{"formula": "Fe3Pd", "sg": "No. 71", "xc": "DFT (PBEsol)", "volume of the unit cell (8 atoms) [Å³]": 98.53}
{"formula": "CuAg4", "sg": "No. 71", "xc": "hybrid DFT (HSE06)", "volume of the unit cell [Å³]": 166.6, "number of atoms in the cell": 10}
{"formula": "BaSrScFeO6", "sg": "No. 216", "xc": "MACE-MPA-0 (machine-learned potential)", "volume of the unit cell [Å³]": 531.0, "number of atoms in the cell": 40}
{"formula": "CoAl3", "sg": "No. 221", "xc": "PET-OMat-S (machine-learned potential)", "volume of the unit cell [Å³]": 54.33, "number of formula units Z": 1, "volume per atom [Å³]": 13.58}
{"formula": "magnesium metagermanate ilmenite", "xc": "rigid-ion Morse (force field)", "volume of the unit cell (hexagonal axes) [Å³]": 297.7, "number of formula units Z": 6, "volume per atom [Å³]": 9.925}
{"formula": "LaYCu2O4", "sg": "No. 164", "xc": "MACE-MPA-0 (machine-learned potential)", "volume of the unit cell [Å³]": 136.7, "number of atoms in the cell": 8, "volume per atom [Å³]": 17.09}
{"formula": "Ba4Pd2CuAuP4", "sg": "Imm2", "xc": "DFT (r2SCAN)", "volume of the unit cell (24 atoms) [Å³]": 587.8}
{"formula": "Y4Cu4O4SSe3", "sg": "P4mm", "xc": "DFT (r2SCAN)", "volume of the unit cell (16 atoms) [Å³]": 257.2, "volume per atom [Å³]": 16.07}
{"formula": "Rh7Sn3", "sg": "No. 12", "xc": "MACE-MPA-0 (machine-learned potential)", "volume of the unit cell [Å³]": 316.4, "number of atoms in the cell": 20, "volume per atom [Å³]": 15.82}
{"formula": "Ga3AlP2As2", "sg": "No. 160", "xc": "SG4", "volume of the unit cell (hexagonal axes) [Å³]": 510.9, "number of atoms in the cell": 24}
{"formula": "Y3Cu2In9", "sg": "No. 71", "xc": "DFT (r2SCAN)", "volume of the unit cell [Å³]": 646.2, "number of formula units Z": 2, "volume per atom [Å³]": 23.08}
{"formula": "WIrO4", "sg": "No. 65", "xc": "DFT (r2SCAN)", "volume of the unit cell [Å³]": 132.2, "number of formula units Z": 2}
{"formula": "MgLa2S4", "sg": "No. 227", "xc": "DFT (PBEsol)", "volume of the unit cell [Å³]": 1532, "number of atoms in the cell": 56}
{"formula": "LaIn3", "sg": "No. 221", "xc": "PW91", "volume of the unit cell (Z = 1) [Å³]": 110.8}
{"formula": "Ta2Mo2S7Se", "sg": "No. 8", "xc": "rev-vdW-DF2", "volume of the unit cell [Å³]": 454.4, "number of atoms in the cell": 24}
{"formula": "GaAl4Sb5", "sg": "No. 82", "xc": "DFT (PBE)", "volume of the unit cell [Å³]": 604.3, "number of atoms in the cell": 20}
{"formula": "Sc2FePd", "sg": "No. 123", "xc": "HISS", "volume of the unit cell (4 atoms) [Å³]": 65.65}
{"formula": "spinel MgIn2O4", "sg": "Fd-3m", "xc": "DFT (r2SCAN)", "volume of the unit cell [Å³]": 715.6, "number of formula units Z": 8}
{"formula": "Sr4PdSe3", "sg": "R-3m", "xc": "DFT (r2SCAN)", "volume of the unit cell (hexagonal axes) [Å³]": 735.8, "number of atoms in the cell": 24}
{"formula": "SbIO2F4", "sg": "No. 2", "xc": "r2SCAN+D4", "volume of the unit cell [Å³]": 279.5, "number of atoms in the cell": 16}
{"formula": "AuInS2", "sg": "No. 31", "xc": "rev-vdW-DF2", "volume of the unit cell [Å³]": 201.7, "number of formula units Z": 2, "volume per atom [Å³]": 25.21}
{"formula": "Al2Pt", "sg": "No. 140", "xc": "DFT (r2SCAN)", "volume of the unit cell (12 atoms) [Å³]": 192.5}
{"formula": "PbSiBr6", "sg": "No. 5", "xc": "MACE-MPA-0+D3(BJ) (machine-learned potential)", "volume of the unit cell [Å³]": 551.5, "number of formula units Z": 2}
{"formula": "SbO", "sg": "No. 221", "xc": "DFT (PBEsol)", "volume of the unit cell [Å³]": 98.66, "number of atoms in the cell": 6, "volume per atom [Å³]": 16.44}
{"formula": "Au2ZnGeS3Te", "sg": "No. 8", "xc": "DFT (PBEsol)", "volume of the unit cell (16 atoms) [Å³]": 358.7}
{"formula": "MgIn2Ge2", "sg": "P4/mbm", "xc": "r2SCAN+rVV10", "volume of the unit cell [Å³]": 222.2, "number of atoms in the cell": 10}
{"formula": "HfTiNb2N4", "sg": "No. 25", "xc": "DFT (PBEsol)", "volume of the unit cell [Å³]": 83.31, "number of formula units Z": 1}
{"formula": "MgCu2", "sg": "No. 227", "xc": "revTPSS", "volume of the unit cell [Å³]": 334.8, "number of formula units Z": 8, "volume per atom [Å³]": 13.95}
{"formula": "Cu2C2N2TeS", "sg": "No. 6", "xc": "hybrid DFT (HSE06)", "volume of the unit cell [Å³]": 168.0, "number of atoms in the cell": 8, "volume per atom [Å³]": 20.99}
{"formula": "Ba3SnSe3S", "sg": "No. 160", "xc": "DFT (r2SCAN)", "volume of the unit cell (hexagonal axes) [Å³]": 832.6, "number of formula units Z": 3}
{"formula": "CdAl2", "sg": "P-3m1", "xc": "DFT (r2SCAN)", "volume of the unit cell [Å³]": 54.41, "number of formula units Z": 1}
{"formula": "LiBe3O3F", "sg": "R-3m", "xc": "DFT (r2SCAN)", "volume of the unit cell (hexagonal axes) [Å³]": 340.8, "number of atoms in the cell": 48}